DFT results

We ran r²SCAN+rVV10 on In2Pt2Ba (I4/mmm, #139) and found that its density ρ is 10.53 g/cc, its energy relative to competing phases is 12 meV atom⁻¹, its energy of cohesion is 4.72 eV per atom and its DOS at the Fermi level is 0.56 per eV per atom. When Nd5Sb3 (P63/mcm, #193) is calculated with DFT (PBE), the density ρ is 7.32 g/cc, the energy relative to competing phases is -31 meV atom⁻¹ and the DOS at the Fermi level is 0.91 per eV per atom. We ran PBEsol with the coupling to phonons on AgPd2Sr2 (Immm, #71) and found that its γ is 4.42 mJ/(mol K²). We ran DFT (r2SCAN) on Ni4Co3Fe9 (Pm-3m, #221) and found that its formation energy from the elements is -0.1 eV per atom. When TlAs (R-3m) is calculated with isotropic Eliashberg theory in PBEsol, the isotropic Migdal–Eliashberg critical temperature is 3.4 K. When BaSi8 (R-3m) is calculated with PBEsol, Reuss's bound at 300 K, the Reuss-averaged bulk modulus at room temperature (PBEsol) is 73.9 GPa. We ran r²SCAN+rVV10 on NbRb3Se2S2 (Fmm2, #42) and found that its formation energy from the elements is -1.4 eV per atom. We ran DFT (PBEsol) on RuTiGe (P4/nmm, #129) and found that its formation energy from the elements is -0.6 eV per atom. We ran MACE-MPA-0 (machine-learned potential) on CuAu-type IrNb and found that its elastic constant C44 is 100.4 GPa, its Hill-averaged Poisson ratio is 0.317, its longitudinal acoustic velocity (polycrystalline average) is 5.155 km s⁻¹, its vt (polycrystal) is 2.669 km s⁻¹ and its Debye temperature from elastic wave velocities is 351.4 K. When Ba2NiCoO6 (P-3m1) is calculated with DFT (r2SCAN), the largest site-resolved magnetic moment is 0.77 μB and the μ_0M_s is 0.00 T. When Pb3IF5 (Pmn21, #31) is calculated with DFT (PBE), the density ρ is 7.51 g/cc, the energy relative to competing phases is 49 meV atom⁻¹ and the energy of cohesion is 3.81 eV per atom. When CdSb2S3Br2 (C2/m) is calculated with r²SCAN+D4, the atomic volume is 27 Å^3/atom.